[r2SCAN] Ba2Zn4AlSn3 [P-4m2, no. 115], neutral Sn-on-Zn antisite defect (Sn_Zn) (site 1 of 3), 30-atom host supercell: mean outward shift of the defect site's first shell of neighbours = 0.135 Å, largest shift of a host atom = 0.141 Å
[r2SCAN] In2AlBSb4 [P1], neutral In-on-Al antisite, 32-atom cell: mean outward shift of the defect site's first shell of neighbours = 0.115 Å, largest shift of a host atom = 0.140 Å
[r2SCAN] InGa3N4 [P-4m2, no. 115], neutral In vacancy (V_In), 32-atom host supercell: mean outward shift of the defect site's first shell of neighbours = 0.140 Å, largest shift of a host atom = 0.141 Å
[r2SCAN] K2OsBr6 [Fm-3m, no. 225], neutral Br vacancy (V_Br), 36-atom host supercell: mean outward shift of the defect site's first shell of neighbours = 0.233 Å, largest shift of a host atom = 0.233 Å